First-principles data

With HSE, we obtain for the Mg(B)-H(i) complex in cubic BN (boron nitride) (F-43m) a μ_spin(q = +1) of 1 μ_B, a μ_spin(q = 0) of 0 μ_B and a μ_spin(q = -2) of 0 μ_B. Calculations on hexagonal PtTe (P63/mmc) with LDA yield a DOS near EF (about ±0.4 eV) of 0.556 states/eV per atom. With r²SCAN, we obtain for orthorhombic Dy2HfS5 (Pnma) (remark: 4f levels left out) an E above hull of 5 meV atom⁻¹, a D_calc of 6.84 g/cm^3 and a heat of formation with spin-orbit effects included of -2.171 eV per atom. Calculations on trigonal Hf7Ti(CN2)4N8 (P3m1) with r2SCANh yield a calculated band gap Eg of 3.21 eV.